DFT results

formula & space group & method & result \\
\hline
Ba$_{2}$Ag$_{3}$ZnIn$_{4}$ & P$\bar{4}$m2, no. 115 & DFT (r2SCAN) & real part of the dielectric constant at a wavelength of 633 nm -12; absorptive part ε$_{2}$ of the complex permittivity for 633 nm light 15 \\
Sr$_{6}$NiPt & P$\bar{3}$1c, no. 163 & DFT (r2SCAN) & nickel site moment 0.10 μB \\
C$_{6}$H$_{4}$Br$_{2}$S & P2$_{1}$/c, no. 14 & r2SCAN+rVV10 & calculated VBM–CBM gap 2.74 eV \\
Cs$_{2}$NaCrCl$_{6}$ & Fm$\bar{3}$m, no. 225 & r2SCAN+U+rVV10 & average volume per atom 26.6 A^3/atom \\